DFT results

1. CsAgPbF6 (P312): HSE06 theoretical least direct gap 3.09 eV, theoretical band gap with spin-orbit coupling 3.01 eV, theoretical least direct gap with spin-orbit coupling 3.01 eV
2. Lu2Cu(SO4)2(TeO3)2 (P-1, #2): HSE06 theoretical least direct gap 4.41 eV, theoretical band gap with spin-orbit coupling 4.39 eV